Formula; Space group; System; Theory; Remark; Result
WMoS3Se; Cm; -; evGW0@PBEsol; -; calculated band gap 1.3 eV
Mg2Ga2S5; C2/m; -; rev-vdW-DF2; -; calculated band gap 1.2 eV
Nb2VRh; P42/mmc; -; r²SCAN; -; "field gradient Vzz (Nb) 12.3 ×10²¹ V/m²; field gradient's asymmetry (Nb) 0.14; quadrupole coupling size (Nb) 95.3 MHz; highest NQR line (Nb) 15.8 MHz; field gradient Vzz (V) 0.15 ×10²¹ V/m²; field gradient's asymmetry (V) 0.00"
TiFe6Ge6; P6/mmm; dilute B_Ge center; r²SCAN; -; "heat of solution at saturation 2.04 eV; change of volume -9.6 Å³ per solute atom"
LaHfNO2; Pmma; -; MACE-MPA-0 (machine-learned potential); without LO-TO splitting; highest zone-center phonon 902 cm⁻¹
orthorhombic inverse perovskite Ca3SiO; Pnma; conduction-band electrons; r2SCAN+SOC; The undoped crystal's own electrons and holes change the coefficient by 10 μV/K or more up to 10¹⁸ per cm³ at 600 K and up to 10¹⁹ at 900 K, and the second set's often at heavier doping and lower temperature too. Those values, of which some even have their sign reversed, hang on the gap, and on giving electrons and holes the same relaxation time. r2SCAN usually makes a gap too narrow. HSE06 gives these bands a gap of 0.62 eV; "highest power factor over relaxation time (600 K) 12 ×10¹⁰ W/(m K² s); highest power factor over relaxation time (900 K) 21 ×10¹⁰ W/(m K² s)"
R32 Ni3Se2(10-11) on P63/mmc WSe2(0001); -; -; r2SCAN+rVV10 with HSE06 band edges; this method failed a lab check: a barrier's change between two metals on one substrate; "electron barrier 0.85 eV; hole barrier 0.57 eV"
ferroelectric orthorhombic ZrO2; -; N_O center, Wyck. 4a, frac. coords. 0.13 0.43 0.36; HSE06; further charges may be stable; "transition level above valence band (0/-1) 2.18 eV; transition level below conduction band (0/-1) 3.32 eV"
BaBiBS4; C2/m; (20-1) face, terminated by Ba over S; r²SCAN; -; tensile surface stress averaged over directions -0.1 N/m
Cu2CdSnSeS3; Cm; -; r²SCAN; -; "mean phonon frequency 172 cm-1; Debye temperature of the mean phonon frequency 330 K; widest phonon gap 34 cm-1; zero point energy 32.0 meV/atom; isochoric specific heat at 298 K 0.348 J/(g K)"
B-Ta2O5; C2/c; O vacancy, site 8f at 0.11 0.45 0.97, in the growth that favours it most; r2SCAN with HSE06 band edges; further charges may be stable; formation energy with Fermi level in mid gap -1.18 eV
AgAu3Si; Amm2; -; r²SCAN; -; mean interband ε2 from 800 to 2500 nm 57
Ti3AlC2(0001) [P63/mmc]/Al(111) [Fm-3m]; -; -; r2SCAN+rVV10; -; "work of separation 3.50 J/m²; shortest distance across 2.65 Å; contact potential 0.470 eV"
CuSbAs2; I-42d; -3% equibiaxial strain in (001); PBEsol; -; volume 23 Å³ per atom
Li4CrFe3O8; P2/m; -2.4% equibiaxial strain in (001); PBEsol; doubtful; volume 8 Å³ per atom
a-InGaZnO (atomic ratio In:Ga:Zn:O = 14.3:14.3:14.3:57.1); -; C_i center; HSE06; "this method failed its lab check; a learned potential made the glass; often metastable; the carrier often lies away from the defect"; standard deviation over sites of the transition level above valence band (0/-2) 0.22 eV